With Stillinger-Weber (force field), we obtain for Hg₄Cd₃S₄Se₃ in R3m, #160 a unit-cell volume (hexagonal axes, Z = 3) of 1101 Å³.
Calculations on AlGa₂P₃ in I4̄m2, #119 with MACE-MPA-0 (machine-learned potential) yield a unit-cell volume (12 atoms) of 250.1 Å³ and a volume per atom of 20.84 Å³.
Calculations on Au₃Pd₃Hf₂ in R32, #155 with DFT (r2SCAN) yield a unit-cell volume (hexagonal axes) of 412.8 Å³, a number of formula units Z of 3 and a volume per atom of 17.20 Å³.
With r2SCANh, we obtain for β-NaFeO2-type ZnGeN₂ a unit-cell volume of 180.3 Å³, a number of atoms in the cell of 16 and a volume per atom of 11.27 Å³.
Calculations on HAlO2 in Pmn21 with DFT (r2SCAN) yield a unit-cell volume of 56.43 Å³ and a number of formula units Z of 2.
Calculations on AuRb₃Ge₄ in Pmmn, #59 with DFT (r2SCAN) yield a unit-cell volume (Z = 2) of 531.5 Å³.
With DFT (r2SCAN), we obtain for SnSc₂MgO₆ in P6̄m2, #187 a unit-cell volume of 120.3 Å³ and a number of formula units Z of 1.
Calculations on CuTa₂B₂ in C2/m, #12 with DFT (r2SCAN) yield a unit-cell volume of 902.4 Å³ and a number of formula units Z of 16.
Calculations on Mo₃S₅Se in P3m1, #156 with r2SCAN+D3(BJ) yield a unit-cell volume (Z = 1) of 164.2 Å³.
Calculations on Sc₄As₃P in Pm3̄m, #221 with PET-OMat-S (machine-learned potential) yield a unit-cell volume of 161.8 Å³, a number of formula units Z of 1 and a volume per atom of 20.22 Å³.
Calculations on Pd in Fm-3m with revPBE yield a unit-cell volume of 62.45 Å³ and a number of atoms in the cell of 4.
Calculations on TcSiP in Cmc2₁, #36 with DFT (r2SCAN) yield a unit-cell volume of 171.6 Å³, a number of atoms in the cell of 12 and a volume per atom of 14.30 Å³.